Computed values

When SrYRh6B4 (space group #47) is calculated with r²SCAN, the mean net atomic charge of Sr from Bader analysis is 1.32 e, the mean net atomic charge of Y from Bader analysis is 1.64 e, the mean net atomic charge of Rh from Bader analysis is -0.44 e and the mean net atomic charge of B from Bader analysis is -0.08 e.
When Ca2ScHfO6 (space group #14) is calculated with r²SCAN, the O-site μ_spin magnitude (incl. SOC) is 0.17 μ_B and the total spin magnetization with SOC is 0.99 μB per formula unit.
When Ag2TeS (110) (space group #36) (12.2 Å thick) is calculated with vdW-DF3-opt1 (remark: doubtful: it includes the strain energy of another functional's geometry), the E_surf is 0.54 J m⁻².
When CuIn3Sb2Te2 (space group #115) is calculated with r2SCAN+rVV10, the formation energy is -0.26 eV/atom.